| compound | symmetry | method | result |
|---|---|---|---|
| Pt2Au2Zn3 | #12 | r2SCAN meta-GGA | product of resistivity and electron mean free path along the least favourable axis 14.7 ×10⁻¹⁶ Ω m² |
| Y4Mg5Co2 | P2/m | r2SCAN meta-GGA | product of resistivity and electron mean free path along the least favourable axis 45.9 ×10⁻¹⁶ Ω m² |
| SrNiZn11 | #12 | r2SCAN meta-GGA | product of resistivity and electron mean free path along the least favourable axis 14.2 ×10⁻¹⁶ Ω m² |
| Y4Sn2Sb | #122 | r2SCAN meta-GGA | product of resistivity and electron mean free path along the least favourable axis 51.1 ×10⁻¹⁶ Ω m²; degree of transport spin polarisation 92 % |